First-principles data

r²SCAN+rVV10 run on orthorhombic BiSbS₃ in #62 (remark: without LO-TO splitting) finished: highest Γ-point phonon frequency = 311 cm⁻¹